Measurements on FeMn2O6Sb (ilmenite type, R-3) find a density of 5.63 g/cm³.
Task: estimate the r2SCAN meta-GGA result for FeMn₂O₆Sb in R3, #146.
Answer: density ρ 5.68 g/cm³, energy relative to competing phases 26 meV per atom and cohesive energy 4.86 eV per atom

Task: estimate the time-dependent r2SCAN result for 3C-silicon carbide in F-43m, #216.
Answer: energy of the dominant peak in the electron energy-loss spectrum from time-dependent DFT 22.5 eV

Task: estimate the PET-OMAD-S (machine-learned potential) result for LiBO2 in I-42d (-0.75% biaxial strain in the (001) plane).
Answer: energy relative to the unstrained structure 0.581 meV per atom and mean in-plane normal stress in the tension-positive convention -1.726 GPa

Q: What does r2SCAN meta-GGA give for Li₂Ni₃P₂Sr₃ in R-3m, #166?
A: The ΔEf is -0.65 eV per atom.

Task: estimate the r2SCAN meta-GGA result for AlO₄W in Pmmm, #47.
Answer: net magnetization 0.00 μB per atom

Task: estimate the HSE06 hybrid DFT result for Br₃INb in C2/m, #12.
Answer: calculated direct band gap 0.49 eV

In experiments on AgCl (Fm-3m), the formation enthalpy is -30.36 kcal/mol (NaCl type, 298 K).
Q: What does DFT (PBEsol) give for rocksalt silver chloride in Fm-3m, #225?
A: The ΔEf is -0.42 eV per atom.

Task: estimate the HSE06+D3 result for GaIn₃Te₄ in P3m1, #156.
Answer: net magnetization 0.00 μB per atom

Q: What does r2SCAN+U give for Ni9O10 in P2/m (remark: the magnetic order is undecided)?
A: The net magnetization is 0.11 μB per atom.

Task: estimate the SevenNet-0 (machine-learned potential) result for Al₅Co₄Ni in P4/m, #83 (-1.2% biaxial strain parallel to (001)).
Answer: volume per atom 11.6 A^3/atom

Q: What does r2SCAN+rVV10 give for sulvanite-type copper tantalum selenide in P-43m, #215?
A: The bulk modulus B is 41 GPa.

Task: estimate the HSE06 hybrid DFT result for Al₂Se₄Sr in I422, #97.
Answer: calculated direct band gap 4.11 eV

Task: estimate the DFT (PBEsol) result for Hf3Zr3Ti2O16 in C2 (remark: doubtful: it includes the strain energy of another functional's geometry).
Answer: ΔEf -3.47 eV per atom

Experiment gives unstrained NaBr (NaCl structure, Fm-3m) a band gap of 7.5 eV (approximate value).
Q: What does DFT (PBEsol) give for sodium bromide in Cmcm, #63 (in the unit cell of InBr)?
A: The calculated minimum vertical band gap is 3.063 eV.

Task: estimate the PET-OMAD-S (machine-learned potential) result for ScInN2 in P4/mmm.
Answer: minimum optical phonon frequency ω_min at the Γ point (imaginary modes negative) 154.0 cm-1

Task: estimate the r2SCAN meta-GGA result for Cs5GdO4 in Cm.
Answer: density ρ 5.06 g/cm³, energy relative to competing phases -4 meV per atom and cohesive energy 3.68 eV per atom